Calculations on GaBa2GeN [P21/m, No. 11] with HSE yield an effective mass of holes m_h along the highest-mass direction of 24 m₀, a m*_DOS,h of 1.1 m₀ and an effective density of states in the valence band at 300 K of 2.8e+19 per cm³.
Calculations on Cu2AgSbS4 [I-42m, No. 121] with HSE06 + spin-orbit coupling yield an effective mass of holes m_h along the highest-mass direction of 0.68 m₀, a m*_DOS,h of 0.58 m₀ and an effective density of states in the valence band at 300 K of 1.1e+19 per cm³.